intermetallic Ta3Ru5 in Pbam, orthorhombic by r2SCAN meta-GGA → tantalum 5d density of states at the Fermi energy per eV per tantalum atom 0.18, ruthenium 4d density of states at the Fermi energy per eV per ruthenium atom 0.36
dysprosium rhodium silicide (DyRh3Si2) in P6/mmm, hexagonal, free holes by r2SCAN with spin–orbit coupling (remark: The undoped crystal's own electrons and holes change the coefficient by 10 μV/K or more up to 10²¹ per cm³ at 300 K, up to 10²¹ at 600 K and up to 10²¹ at 900 K, and the second set's often at heavier doping and lower temperature too. Those values, of which some even have their sign reversed, hang on the overlap, and on giving electrons and holes the same relaxation time) → Seebeck coefficient S at T = 900 K and doping concentration 1e+18 cm⁻³ -6 uV/K, Seebeck coefficient S at T = 900 K and doping concentration 1e+19 cm⁻³ -6 uV/K, Seebeck coefficient S at T = 900 K and doping concentration 1e+20 cm⁻³ -6 uV/K, Seebeck coefficient S at T = 900 K and doping concentration 1e+21 cm⁻³ -3 uV/K
pyrochlore Y2Ge2O7 in Fd-3m, interstitial Ge, in the growth that favours it most by r2SCAN with HSE06 band edges (remark: further charges may be stable) → defect formation energy ΔHD,q (q = +4, EF = EV) -6.26 eV, defect formation energy ΔHD,q (q = 0, EF = EV) 8.01 eV
SbF4 in P21/c, monoclinic by HSE06 hybrid DFT → ε∞ 2.35, refraction index 1.53, optical birefringence 0.078, normal-incidence reflectivity from ε∞ 0.044, electronic polarizability 5.59 Å³ per formula unit
magnesium cadmium zinc selenide (MgCdZn2Se4) in P-42m, tetragonal by PET-MAD-S 1.6+D3(BJ) (machine-learned potential) → K0 56 GPa
PdNb2O6 in C2/c, at 600 K by r2SCAN meta-GGA → a-axis lattice thermal conductivity of a single 100 nm grain 1.9 W m-1 K-1, κL along b in a single 100 nm grain 2.0 W m-1 K-1, c-axis κph within one 100 nm crystallite 4.0 W m-1 K-1
Ba2Pd4GeSb3 in P-4m2, tetragonal by r2SCAN meta-GGA → absorption cross section per particle volume (C_abs/V) for a small sphere immersed in water, 400 to 700 nm 29 μm²/μm³, absorption cross section per particle volume (C_abs/V) for a small sphere immersed in water, 700 to 1350 nm 7.0 μm²/μm³
intermetallic YSc3Pt4 in P4/mmm, tetragonal by r2SCAN meta-GGA → plasma energy 6.65 eV, √⟨v_F²⟩ 7.61 ×10⁵ m/s, product of electrical resistivity ρ and carrier mean free path λ 8.72 ×10⁻¹⁶ Ω m², lowest plasma frequency ωp 6.63 eV, max. plasma freq. 6.65 eV, ρλ along the most favorable axis 8.66 ×10⁻¹⁶ Ω m²
La2Sc2Bi2P in I4/mmm by r2SCAN+rVV10 → plasma energy 2.81 eV, √⟨v_F²⟩ 3.28 ×10⁵ m/s, product of electrical resistivity ρ and carrier mean free path λ 21.8 ×10⁻¹⁶ Ω m², lowest plasma frequency ωp 2.40 eV, max. plasma freq. 3.00 eV, ρλ along the most favorable axis 19.4 ×10⁻¹⁶ Ω m²
intermetallic YPd2Cu3 in P6/mmm, hexagonal by r2SCAN meta-GGA → ρλ along the worst axis 18.3 ×10⁻¹⁶ Ω m²
KAu5 in P6/mmm by r2SCAN, harmonic → upper limit of the r2SCAN phonon spectrum 186 cm⁻¹, lowest r2SCAN phonon frequency at zone-boundary points q = G/2 (negative if imaginary) 33 cm⁻¹, ratio of upper to lower edge energy of the lowest-energy phonon gap with the r2SCAN meta-GGA (taken as 1 if gapless) 1, 1D u_rms(Au) at 0 K (r2SCAN) 0.03509 Å, centroid of the Au-projected phonon DOS calculated with r2SCAN 87 cm⁻¹, ⟨F⟩_Au (r²SCAN) 107 N/m
(110)-oriented intermetallic Sc5ZrIn4 surface in P4/mmm, tetragonal, 9.3 Å film by DFT-LDA (remark: doubtful: the cells may differ in a second way, such as a distortion that only some of them made, so their differences needn't come from the stated change) → D(E) averaged from about 0.2 eV below to about 0.2 eV above EF 0.923 states/eV per atom
Nb3WCN2 in Imm2, orthorhombic by PET-OMAD-S (machine-learned potential) → K0 288 GPa
intermetallic Sc2Ni3Pt3 in Pmmm, orthorhombic by r2SCAN with spin–orbit coupling → spin contribution to the magnetization 0.13 T
CoAsS in Pmn21, orthorhombic, at 600 K by r2SCAN meta-GGA → 50% thermal conductivity accumulation frequency 110 cm⁻¹, 90% thermal conductivity accumulation frequency 213 cm⁻¹
palladium ruthenium oxide (Pd3RuO8) in R-3m, rhombohedral by r2SCAN meta-GGA → shear elastic modulus 40 GPa, elastic modulus (E) 105 GPa
intermetallic SrIn3Sn in Cmcm, orthorhombic by r2SCAN meta-GGA → mean atoms-in-molecules (AIM) charge on Sr 1.44 e, mean atoms-in-molecules (AIM) charge on In -0.27 e, mean atoms-in-molecules (AIM) charge on Sn -0.63 e
manganese gallium oxide (MnGa2O4) in C2/m, monoclinic by r2SCAN+U → volume 11 A^3/atom
C10H10CdCl4N2 in C2/c, monoclinic by r2SCAN+rVV10 shifted to the HSE06 gap → n(589 nm) at 22° from c 1.72, RI at 589 nm (along b) 2.00, refractive index at 589 nm in a direction 46° from the a axis 2.08
C9H7Bi3 in P-1 by HSE06+D3(BJ) (remark: doubtful: it includes the strain energy of another functional's geometry) → ΔHf 0.5 eV atom⁻¹
C10H14Cl2N4O7P2 in C2/c, monoclinic, electron trapped by its own lattice distortion by r2SCAN+rVV10 (remark: the carrier may be free) → self-trapping energy EST 0.41 eV, level position below the CBM 0.93 eV, lattice distortion energy 0.52 eV
LaO2 in P-1 by r2SCAN shifted to the HSE06 gap → calculated absorption threshold measured from the band-gap energy 0.21 eV, direct-transition absorption onset at α = 10 × 10⁴ cm⁻¹ 2.75 eV, α_dir(589 nm) 0.00 per μm, ideal solar cell efficiency η (thickness L = 0.5 μm, direct absorption) 11.5 %
C8H9Cl2NO4 in P-1 by r2SCAN+rVV10 shifted to the HSE06 gap → calculated absorption threshold measured from the band-gap energy 0.02 eV, direct-transition absorption onset at α = 10 × 10⁴ cm⁻¹ 2.44 eV, α_dir(589 nm) 0.00 per μm, ideal solar cell efficiency η (thickness L = 0.5 μm, direct absorption) 12.7 %
Sr3ZnN2O in P4/mmm, tetragonal by HSE06 hybrid DFT → ρ_calc 4.771 g/cm^3, length of lattice vector a 3.802 Å, mean distance between the Sr site and its first-shell neighbors 2.656 Å
molybdenum gallium carbide (Mo2Ga2C) in P63/mmc, hexagonal, neutral missing C atom (v_C), C-rich by r2SCAN meta-GGA → formation energy without structural relaxation 1.13 eV, change in total magnetic moment 0.0 μ_B
HfMnGa2 in P4/mmm by r2SCAN meta-GGA → interband ε2 at 0.5 eV 55, interband ε2 at 0.75 eV 46, interband ε2 at 1 eV 40, interband ε2 at 1.25 eV 33, interband ε2 at 1.5 eV 26, interband ε2 at 2 eV 19
C13H16N2O6 in P-1 by r2SCAN+rVV10 → volume 9 A^3/atom
zinc gallium aluminum selenide (ZnGaAlSe4) in I-4, tetragonal, free holes by r2SCAN with spin–orbit coupling → Seebeck coefficient S at T = 900 K and doping concentration 1e+18 cm⁻³ 751 uV/K, Seebeck coefficient S at T = 900 K and doping concentration 1e+19 cm⁻³ 553 uV/K, Seebeck coefficient S at T = 900 K and doping concentration 1e+20 cm⁻³ 357 uV/K, Seebeck coefficient S at T = 900 K and doping concentration 1e+21 cm⁻³ 176 uV/K
CaLaCrWO6 in Pc by r2SCAN+U → μ_0M_s 0.097 T
barium lanthanum gold telluride (BaLaAuTe3) in Cmcm, orthorhombic by r2SCAN+rVV10 → electron effective mass me* along the a direction 0.44 m_e, electron effective mass along c 1.1 m_e, electron effective mass along the b axis 1.5 m_e
intermetallic Ag2NiSn in P4/mmm, tetragonal by DFT (PBEsol) → frequency of the lowest Γ-point optical mode (negative values denote imaginary frequencies) 74.36 cm⁻¹
aluminum chromium sulfide (Al2CrS4) in I-4, tetragonal by r2SCAN meta-GGA → second-order elastic constant C16 -3.9 GPa